Calculated properties

As1 Ba1 F1 Zn1 (P4/nmm) by GW (G0W0 from r²SCAN) => quasiparticle weight at valence top 0.78, quasiparticle weight at conduction bottom 0.80, calculated band gap with spin-orbit coupling 1.22 eV, calculated least direct gap with spin-orbit coupling 1.22 eV
silver zinc tin telluride (Ag2ZnSnTe4) (I-4) by GW (G0W0 from r²SCAN) => quasiparticle weight at valence top 0.73, quasiparticle weight at conduction bottom 0.75